Compound  Space group  Case  Functional  Remark  Result
Ni₆Zn₂C  Fm3̄m  -  PBEsol+DMFT  -  maximum long-time d-shell magnetic moment in the paramagnetic phase 0.020 μ_B; maximum equal-time d-shell moment 0.997 μ_B; mass enhancement factor 1.304
Mn2CoGa3  P4/mmm  -  DFT-r2SCAN  -  r2SCAN saturation magnetization μ_0M_s 0.00 T
RbAg₂MoBr₈  P1̄  -  DFT-HSE06  -  magnitude of the largest Mo magnetic moment within atomic spheres 1.55 μ_B
TlCuPO₄  C2/c  neutral v_O, Wyckoff position 8f (0.09, 0.14, 0.66), in the O-rich limit  DFT-r2SCAN  -  unrelaxed formation energy E_f 4.70 eV; ΔM_net 0.0 μ_B
P₂O₅-doped SiO₂ glass (8.1 mol% P₂O₅)  -  -  r2SCAN with HSE06's shift  a learned potential made the glass  calculated band gap energy by the Tauc method 7.955 eV; n at 633 nm 1.483
Li₂TlAsS₄  I4̄2m  -  DFT (LDA)  -  frequency of the lowest Γ-point optical mode (negative values denote imaginary frequencies) 44.56 1/cm
Na₂ScTiO₄  P2/m  ε_biax = +0.8% in the (001) plane  MACE-MPA-0 (machine-learned potential)  -  elastic strain energy 1.111 meV/atom; mean biaxial stress (tension positive) 1.905 GPa
LiNp₂F₈  C2/m  -  r2SCAN+U  -  average atomic basin volume of lithium from Bader analysis 3.6 Å^3; average atomic basin volume of neptunium from Bader analysis 16.5 Å^3; average atomic basin volume of fluorine from Bader analysis 15.1 Å^3